{"formula": "MoAlB MAB phase", "xc": "HSE06 + spin-orbit coupling", "undoped Seebeck coefficient (300 K) [μV/K]": -11, "undoped Seebeck coefficient (600 K) [μV/K]": -18, "undoped Seebeck coefficient (900 K) [μV/K]": -18}
{"formula": "trigonal Ge₃Te₂Se", "sg": "P3m1", "xc": "HSE06 + spin-orbit coupling", "undoped Seebeck coefficient (600 K) [μV/K]": -140, "undoped Seebeck coefficient (900 K) [μV/K]": -121}
{"formula": "hexagonal LiHoGe", "sg": "P6̄2m", "xc": "r2SCAN + spin-orbit coupling", "remark": "The undoped crystal's own electrons and holes change the coefficient by 10 μV/K or more up to 10²⁰ per cm³ at 300 K, up to 10²⁰ at 600 K and up to 10²¹ at 900 K, and the second set's often at heavier doping and lower temperature too. Those values, of which some even have their sign reversed, hang on the overlap, and on giving electrons and holes the same relaxation time. r2SCAN can close a real gap. In the DFT code and without spin-orbit coupling, HSE06 gives these bands no gap", "undoped Seebeck coefficient (300 K) [μV/K]": -37, "undoped Seebeck coefficient (600 K) [μV/K]": -33, "undoped Seebeck coefficient (900 K) [μV/K]": -26}
{"formula": "rhombohedral Zr₃Al₄C₆", "sg": "R3̄m", "xc": "r2SCAN + spin-orbit coupling", "remark": "The undoped crystal's own electrons and holes change the coefficient by 10 μV/K or more up to 10²¹ per cm³ at 300 K, up to 10²¹ at 600 K and up to 10²¹ at 900 K, and the second set's often at heavier doping and lower temperature too. Those values hang on the overlap, and on giving electrons and holes the same relaxation time. r2SCAN can close a real gap. HSE06 gives these bands no gap", "undoped Seebeck coefficient (a, 300 K) [μV/K]": 2, "undoped Seebeck coefficient (a, 900 K) [μV/K]": 4, "undoped Seebeck coefficient (c, 300 K) [μV/K]": 4}
{"formula": "rhombohedral HgGa₄As₄Se", "sg": "R3m", "xc": "HSE06 + spin-orbit coupling", "undoped Seebeck coefficient (600 K) [μV/K]": -614, "undoped Seebeck coefficient (900 K) [μV/K]": -426}
{"formula": "triclinic TeSe₃O", "sg": "P1", "xc": "HSE06 + spin-orbit coupling", "undoped Seebeck coefficient (best conducting, 900 K) [μV/K]": -637, "undoped Seebeck coefficient (second, 900 K) [μV/K]": 242, "undoped Seebeck coefficient (third, 900 K) [μV/K]": -82}
{"formula": "monoclinic Ag₃BiCd₂O₆", "sg": "C2/m", "xc": "HSE06 + spin-orbit coupling", "undoped Seebeck coefficient (600 K) [μV/K]": -354, "undoped Seebeck coefficient (900 K) [μV/K]": -230}
{"formula": "SrCuScSe3", "sg": "P21/m", "xc": "r2SCAN + spin-orbit coupling", "remark": "The undoped crystal's own electrons and holes change the coefficient by 10 μV/K or more up to 10¹⁸ per cm³ at 600 K and up to 10¹⁹ at 900 K, and the second set's often at heavier doping and lower temperature too. Those values, of which some even have their sign reversed, hang on the gap, and on giving electrons and holes the same relaxation time. r2SCAN usually makes a gap too narrow. HSE06 gives these bands a gap of 1.27 eV", "undoped Seebeck coefficient (third, 300 K) [μV/K]": 712, "undoped Seebeck coefficient (third, 600 K) [μV/K]": 461, "undoped Seebeck coefficient (third, 900 K) [μV/K]": 397}
{"formula": "Ag2HgSiTe2Se2", "sg": "C2", "xc": "HSE06 + spin-orbit coupling", "undoped Seebeck coefficient (best conducting, 600 K) [μV/K]": -342, "undoped Seebeck coefficient (best conducting, 900 K) [μV/K]": -343, "undoped Seebeck coefficient (second, 600 K) [μV/K]": -441, "undoped Seebeck coefficient (second, 900 K) [μV/K]": -320, "undoped Seebeck coefficient (third, 600 K) [μV/K]": -583, "undoped Seebeck coefficient (third, 900 K) [μV/K]": -324}
{"formula": "tetragonal Ag₂Bi₂O₂SeS", "sg": "P4mm", "xc": "r2SCAN + spin-orbit coupling", "remark": "The undoped crystal's own electrons and holes change the coefficient by 10 μV/K or more up to 10¹⁸ per cm³ at 600 K and up to 10¹⁹ at 900 K, and the second set's often at heavier doping and lower temperature too. Those values, of which some even have their sign reversed, hang on the gap, and on giving electrons and holes the same relaxation time. r2SCAN usually makes a gap too narrow. HSE06 gives these bands a gap of 0.92 eV", "undoped Seebeck coefficient (300 K) [μV/K]": -303, "undoped Seebeck coefficient (600 K) [μV/K]": -190, "undoped Seebeck coefficient (900 K) [μV/K]": -155}
{"formula": "Ta2NiSe5", "sg": "Cmcm", "xc": "r2SCAN + spin-orbit coupling", "remark": "The undoped crystal's own electrons and holes change the coefficient by 10 μV/K or more up to 10²⁰ per cm³ at 300 K, up to 10²¹ at 600 K and up to 10²¹ at 900 K, and the second set's often at heavier doping and lower temperature too. Those values, of which some even have their sign reversed, hang on the overlap, and on giving electrons and holes the same relaxation time. r2SCAN can close a real gap", "undoped Seebeck coefficient (c, 300 K) [μV/K]": 43, "undoped Seebeck coefficient (c, 600 K) [μV/K]": 78, "undoped Seebeck coefficient (c, 900 K) [μV/K]": 95}
{"formula": "monoclinic ordered BaTe₀.₂S₀.₈", "sg": "C2/m", "xc": "r2SCAN + spin-orbit coupling", "undoped Seebeck coefficient (900 K) [μV/K]": -711}